Computed values

Co1 Mn2 O7 P1 (Cm) by PBE+U -> cell volume 256.5 Å³, number of formula units Z 2
Ta3Ru2Pt intermetallic (Cmmm) by DFT (r2SCAN) -> unit cell volume 382.6 Å³, number of atoms in the cell 24, volume per atom 15.94 Å³
Ge1 Se8 Si2 Sn1 (C2) by MACE-MPA-0 (machine-learned potential) -> unit cell volume 703.8 Å³, number of formula units Z 2, volume per atom 29.33 Å³
VNb2N3 (vanadium niobium nitride) (P-6m2) by DFT (LDA) -> unit cell volume (6 atoms) 58.53 Å³, volume per atom 9.756 Å³
hcp niobium (P63/mmc) by DFT (PBEsol) -> cell volume V 35.96 Å³, number of atoms in the cell 2, volume per atom 17.98 Å³
ordered ZnSe0.75Te0.25 (Amm2) by Stillinger-Weber (force field) -> unit cell volume 389.2 Å³, number of atoms in the cell 16, volume per atom 24.33 Å³
Ta2AsPO10 (P-4m2) by DFT (PBEsol) -> volume of the unit cell (14 atoms) 172.5 Å³
As4 Cd1 Mg1 Si2 (I-4) by WC -> unit cell volume 383.8 Å³, number of formula units Z 2
Au5In intermetallic (P2/m) by DFT (PBEsol) -> unit cell volume (Z = 1) 105.6 Å³, volume per atom 17.60 Å³
Al2 Be1 N4 Si1 (Pmn21) by DFT (r2SCAN) -> conventional cell volume (16 atoms) 150.1 Å³, volume per atom 9.380 Å³
L12 YPt3 by SevenNet-l3i5 (machine-learned potential) -> conventional cell volume 70.42 Å³, number of formula units Z 1, volume per atom 17.60 Å³
zinc oxide (P63mc) by DFT (PBEsol) -> unit cell volume 94.17 Å³, number of formula units Z 4
Zr3N (zirconium nitride) (P6322) by r2SCAN+rVV10 -> unit cell volume 145.4 Å³, number of atoms in the cell 8
SrMn2Si2 (strontium manganese silicide) (Fmmm) by SevenNet-l3i5 (machine-learned potential) -> unit cell volume (20 atoms) 355.7 Å³
CdAlBiTe (cadmium aluminum bismuth telluride) (R3m) by DFT (PBEsol) -> unit cell volume (hexagonal axes, Z = 3) 395.3 Å³
Cd1 Pb4 Se2 Te3 (R3m) by DFT (PBEsol) -> unit cell volume (hexagonal axes, 30 atoms) 1164 Å³
Rb2TlRhCl6 (rubidium thallium rhodium chloride) (Fm-3m) by r2SCAN+rVV10 -> unit cell volume (40 atoms) 1146 Å³, volume per atom 28.65 Å³
Ca1 O6 Se1 Zn2 (R3) by MACE-MPA-0+D3(BJ) (machine-learned potential) -> cell volume V (hexagonal axes, Z = 3) 337.6 Å³
Sr2MgWO6 (P21/c) by DFT (r2SCAN) -> volume of the unit cell (Z = 2) 247.4 Å³
MnCo5Ni4 intermetallic (Pmmm) by HISS (remark: doubtful) -> conventional cell volume (10 atoms) 126.4 Å³, volume per atom 12.64 Å³
ordered K0.75Rb0.25ClF (Amm2) by HSE03 -> cell volume (24 atoms) 567.4 Å³
ZnInAlS4 (zinc indium aluminum sulfide) (I-4) by hybrid DFT (HSE06) -> unit-cell volume (14 atoms) 321.7 Å³
Zn6Si2NF (Fm-3m) by PBEsol+U -> unit cell volume (40 atoms) 552.0 Å³
ZnBe3O4 (zinc beryllium oxide) (I-42m) by r2SCAN+rVV10 -> cell volume (16 atoms) 126.6 Å³
C1 S2 Si2 (I-4m2) by r2SCAN+D4 -> unit cell volume (Z = 2) 163.9 Å³, volume per atom 16.39 Å³
B1 Cu1 S2 (P-4m2) by DFT (PBE) -> unit cell volume (4 atoms) 57.32 Å³
ZnTl2SnAs4 (I-42m) by DFT (r2SCAN) -> volume of the conventional unit cell 445.9 Å³, number of formula units Z 2, volume per atom 27.87 Å³
C2 Fe1 N2 S1 Se1 (Cm) by rVV10 (remark: not the ground state) -> volume of the conventional unit cell 244.3 Å³, number of atoms in the cell 14
NbNi9Al2 intermetallic (P4/mmm) by optB88-vdW -> cell volume V 140.5 Å³, number of atoms in the cell 12
LaCeBr6 (lanthanum cerium bromide) (P-6) by DFT (PBE) -> unit cell volume 256.5 Å³, number of atoms in the cell 8
Hf4Te3Se (C2) by hybrid DFT (HSE06) -> unit cell volume 357.0 Å³, number of formula units Z 2
Co3PdNi8 (C2/m) by hybrid DFT (HSE06) (remark: doubtful: the cell isn't fully relaxed) -> unit-cell volume (Z = 2) 283.3 Å³